Computed values

a model fitted to full electron-phonon transport (PBEsol, on bands fitted to HSE06's, with spin-orbit coupling) predicts that gamma-CuI (F-43m) has a maximum p-type power factor (direction-averaged, from a model fitted to full matrix elements) of 19 μW/(cm K²).

a model fitted to full electron-phonon transport (PBEsol, on bands fitted to HSE06's, with spin-orbit coupling) predicts that β-AgI has a maximum p-type power factor (direction-averaged, from a model fitted to full matrix elements) of 11 μW/(cm K²) and a maximum n-type power factor (direction-averaged, from a model fitted to full matrix elements) of 6.0 μW/(cm K²).